Computed values

[a learned potential (on structures that it relaxed and DFT didn't)] magnesium scandium tin oxide (Mg2Sc2Sn2O9) (space group P-3c1, no. 165), ion: Cu, by: interstitial, directions: 1: copper interstitial migration energy along the most favorable pathway (machine-learning potential) = 1.78 eV
[a learned potential (on structures that it relaxed and DFT didn't)] M'-dysprosium tantalate, ion: Cu, by: interstitial, directions: 1: copper interstitial migration energy along the most favorable pathway (machine-learning potential) = 0.63 eV